DFT results

Calculations on tetragonal PdPtZn2 (space group P4/mmm) with PBE yield a unit-cell volume of 57.99 Å³ and a number of formula units Z of 1.
With PET-OMat-S+D3(BJ) (machine-learned potential), we obtain for orthorhombic perovskite NaMgF3 a unit cell volume (Z = 4) of 227.7 Å³.
With r²SCAN+U, we obtain for rhombohedral Tl2Ni3F8 (space group R-3m) a cell volume (hexagonal axes) of 631.8 Å³ and a number of formula units Z of 3.
Calculations on monoclinic Mg2BeCd2HgTe6 (space group Pm) with PET-OMat-S (machine-learned potential) yield a unit-cell volume of 398.6 Å³, a number of atoms in the cell of 12 and a volume per atom of 33.22 Å³.
With r2SCAN, we obtain for orthorhombic AgSe2 (space group Pnnm) a unit-cell volume (6 atoms) of 141.2 Å³.
With PET-MAD-S 1.6 (machine-learned potential), we obtain for cubic RhPt3 (space group Pm-3m) a unit cell volume of 59.88 Å³, a number of formula units Z of 1 and a volume per atom of 14.97 Å³.
Calculations on tetragonal CoRhSi4 (space group P4/mmm) with r2SCAN yield a unit cell volume (6 atoms) of 81.79 Å³.
With r²SCAN+rVV10, we obtain for hexagonal La3Th (space group P6_3/mmc) a unit-cell volume (Z = 2) of 279.2 Å³ and a volume per atom of 34.90 Å³.